cubic Ba2BiHgO6 [Fm-3m] | r2SCAN+rVV10 | bulk modulus 119 GPa